Computed values

LDA gives tetragonal RuCoGa2 (#123) a cell volume V of 48.84 Å³ and a number of formula units Z of 1. r²SCAN predicts that orthorhombic Li2NpO3 (#65) has a volume of the unit cell of 150.2 Å³ and a number of formula units Z of 2. HSE06 gives TiSiO4 (F-43m) a unit cell volume of 487.5 Å³ and a number of atoms in the cell of 24. r²SCAN gives monoclinic potassium lutetium double tungstate a volume of the unit cell of 619.2 Å³ and a number of atoms in the cell of 48. HSE06 predicts that trigonal MgBeMn2Al4Mo3O16 (#156) has a cell volume V of 271.4 Å³, a number of atoms in the cell of 27 and a volume per atom of 10.05 Å³. r²SCAN predicts that tetragonal HfTi5Zn4 (#123) has a volume of the unit cell of 161.8 Å³ and a number of formula units Z of 1. r²SCAN+rVV10 predicts that orthorhombic nickel monosilicide (#59) has a volume of the conventional unit cell of 45.00 Å³ and a number of formula units Z of 2. r²SCAN gives monoclinic Ba2SrReO6 (#12) a cell volume V (Z = 2) of 313.6 Å³. PET-OMat-S (machine-learned potential) gives tetragonal Ir2PtRhAl2 (#99) a conventional cell volume (6 atoms) of 85.26 Å³. r²SCAN gives tetragonal indium orthophosphate (#141) a unit cell volume of 265.2 Å³ and a number of formula units Z of 4. HSE06 predicts that tetragonal KClF (#139) has a cell volume of 274.5 Å³ and a number of formula units Z of 4. PET-OMat-S (machine-learned potential) predicts that orthorhombic LaScZrPt2 (#22) has a volume of the conventional unit cell (Z = 4) of 469.5 Å³ and a volume per atom of 23.48 Å³. PET-OMat-S (machine-learned potential) gives PbCdTe2 (R-3m) a conventional cell volume (hexagonal axes) of 384.3 Å³, a number of atoms in the cell of 12 and a volume per atom of 32.03 Å³. r²SCAN+U+rVV10 gives monoclinic Cu2NpI6 (#12) a unit-cell volume of 673.7 Å³ and a number of atoms in the cell of 18. r²SCAN predicts that trigonal Rb3Au3Zn4 (#164) has a unit cell volume (10 atoms) of 296.3 Å³ and a volume per atom of 29.63 Å³. r²SCAN predicts that La2Pt2Sn (P4/mbm) has a unit-cell volume (Z = 2) of 247.5 Å³.